Simulation summary

| Compound | Symmetry | Theory | Remark | Total spin moment [μB per formula unit] |
|---|---|---|---|---|
| AgAuF5 | #13 | r2SCAN meta-GGA | - | 0.00 |
| Tm2O2Te | #164 | r2SCAN meta-GGA | other calculations of this phase find no net moment | 3.55 |
| ScTiAg4 | #123 | r2SCAN meta-GGA | other calculations of this phase find no net moment | 0.83 |
| Zr2PTe2 | R-3m | r²SCAN+D4 | - | 0.00 |
| V5O6 | #151 | r2SCAN meta-GGA | - | 0.00 |
| K2H2C(CO3) | #2 | r²SCAN+rVV10 | - | 0.00 |
| Tl2CoSnTe4 | #121 | r2SCAN meta-GGA | - | 0.00 |
| MgTiF6 | R-3 | r²SCAN+rVV10 | - | 0.00 |
| Na4Mn2Sc3RhS10 | P3m1 | r2SCAN meta-GGA | - | 0.00 |
| ScIn4N5 | #58 | r2SCAN meta-GGA | - | 0.00 |
| Rb4Tl2PbHg8CdS16 | #22 | r2SCAN meta-GGA | - | 0.00 |
| Na2LiPuCl6 | #146 | r²SCAN+U | - | 5.0 |
| Li4Fe3F12 | #148 | r²SCAN+U | the magnetic order is undecided | 0.00 |
| V5AlB2 | #140 | r2SCAN meta-GGA | - | 0.00 |
| BiZn6InSn4O6 | #6 | r²SCAN+rVV10 | - | 0.00 |
| BaSrCo4O8 | #44 | PBE+U | - | 0.00 |
| Rb2CuNiCl6 | #164 | DFT (PBEsol) | another spin order may be lower | 2.02 |
| La2BeCrO6 | #225 | r2SCAN meta-GGA | - | 0.00 |
| Mn5Ge3 | #15 | r2SCAN meta-GGA | - | 16.81 |
| FeRh4Pt5 | #47 | r2SCAN meta-GGA | - | 6.95 |
| PbS2 | P-3m1 | r²SCAN+rVV10 | - | 0.00 |
| L11 PtCo | - | DFT (PBEsol) | - | 2.18 |
| NaInGe2O6 | C2/c | r2SCAN meta-GGA | - | 0.00 |
| Heusler Ni2MnGe | #225 | DFT (PBE) | - | 3.94 |